{"compound": "CuGaAlO3(OH)", "space_group": "Pmn21", "method": "r2SCAN+D4", "cell volume V (16 atoms) [Å³]": 147.2}
{"compound": "LaYO3", "space_group": "P3m1", "method": "GGA-PBE", "volume of the unit cell (5 atoms) [Å³]": 76.01}
{"compound": "AlF7Pb", "space_group": "Cmme", "method": "r2SCAN+rVV10", "cell volume (36 atoms) [Å³]": 416.2}
{"compound": "CdI2-type tin(IV) selenide", "method": "PBE+D3(BJ)", "unit-cell volume [Å³]": 76.73, "number of formula units Z": 1}